| Crystal | Space group | Method | Remark | Result |
|---|---|---|---|---|
| WPd4Au | No. 47 | r2SCAN meta-GGA | - | cell volume (6 atoms) 91.78 Å³ |
| PtNi3 | No. 166 | HISS | doubtful | cell volume (hexagonal axes) 154.4 Å³; number of atoms in the cell 12; volume per atom 12.87 Å³ |
| ordered Hf0.5Ti0.5Mo | No. 123 | DFT (PBEsol) | - | cell volume (4 atoms) 66.04 Å³; volume per atom 16.51 Å³ |
| ReTi2S2Se4 | No. 156 | rev-vdW-DF2 | - | cell volume 190.5 Å³; number of atoms in the cell 9 |
| K2NaCl3 | P-3m1 | PET-MAD-S 1.6+D3(BJ) (machine-learned potential) | - | cell volume (6 atoms) 162.3 Å³ |
| Zn2NCl | No. 156 | PET-OMat-S (machine-learned potential) | - | cell volume 71.99 Å³; number of formula units Z 1 |
| CsLiGeF6 | No. 149 | optB88-vdW | - | cell volume 150.9 Å³; number of formula units Z 1; volume per atom 16.77 Å³ |
| Zr4Se2TeS5 | Cm | rVV10 | - | cell volume (24 atoms) 606.5 Å³ |
| PtIn4 | No. 229 | optB88-vdW | - | cell volume (Z = 2) 270.3 Å³ |
| zircon-type yttrium orthoarsenate | - | BEEF-vdW | - | cell volume 325.7 Å³; number of formula units Z 4 |
| stannite-type AZTS | - | CAM-B3LYP | - | cell volume (16 atoms) 376.9 Å³ |
| zirconium disulphide | No. 225 | DFT-LDA | - | cell volume 233.3 Å³; number of atoms in the cell 12; volume per atom 19.44 Å³ |
| Hf3TiRh4As4 | No. 6 | r2SCAN meta-GGA | - | cell volume (12 atoms) 190.6 Å³ |
| ordered Sn0.75Si0.25 | No. 160 | DFT (PBE) | - | cell volume (hexagonal axes, 12 atoms) 384.6 Å³ |
| platinum dibismuthide | No. 157 | rev-vdW-DF2 | - | cell volume 237.4 Å³; number of atoms in the cell 9 |
| Ta2ReS6 | No. 8 | r2SCAN+D3(BJ) | - | cell volume (18 atoms) 333.0 Å³ |
| MgSnCdZnO4 | No. 47 | PBE+U | - | cell volume (Z = 1) 102.2 Å³ |
| CsRbNa2S2 | P4mm | r2SCAN+rVV10 | - | cell volume 170.8 Å³; number of formula units Z 1 |
| RhPdZnGa | No. 99 | r2SCAN meta-GGA | - | cell volume 55.00 Å³; number of formula units Z 1 |
| KLaSiO4 | No. 62 | r2SCAN meta-GGA | - | cell volume 388.4 Å³; number of atoms in the cell 28; volume per atom 13.87 Å³ |
| CuAu2InSb2 | P-4m2 | r2SCAN meta-GGA | - | cell volume 136.6 Å³; number of atoms in the cell 6 |
| titanium monoarsenide | No. 194 | r2SCAN meta-GGA | - | cell volume 138.2 Å³; number of atoms in the cell 8 |
| Fr8Pd4SbAs3 | No. 44 | PET-MAD-S 1.6 (machine-learned potential) | - | cell volume 1197 Å³; number of formula units Z 2 |
| K2CoO3 | No. 64 | HSE06 hybrid DFT | - | cell volume 829.4 Å³; number of atoms in the cell 48; volume per atom 17.28 Å³ |
| indium orthophosphate | No. 216 | SevenNet-0 (machine-learned potential) | - | cell volume 549.8 Å³; number of atoms in the cell 24 |
| BaSbTe3 | No. 19 | r2SCAN+rVV10 | - | cell volume (40 atoms) 1422 Å³ |
| RhAg5Au3 | No. 44 | DFT (PBEsol) | - | cell volume (18 atoms) 296.3 Å³; volume per atom 16.46 Å³ |
| Sr7HgTi12O32 | No. 8 | HSE06 hybrid DFT | - | cell volume (104 atoms) 1367 Å³; volume per atom 13.14 Å³ |
| Ag2MgSnCl6 | R3 | PBE0 | - | cell volume (hexagonal axes, Z = 3) 752.4 Å³ |
| sodium metatantalate | No. 161 | r2SCAN meta-GGA | - | cell volume (hexagonal axes, 30 atoms) 354.3 Å³ |
| Sc6Te2Se | C2/m | r2SCAN meta-GGA | - | cell volume 410.2 Å³; number of atoms in the cell 18 |
| K3SI | No. 146 | DFT (PBE) | - | cell volume (hexagonal axes, Z = 3) 664.1 Å³ |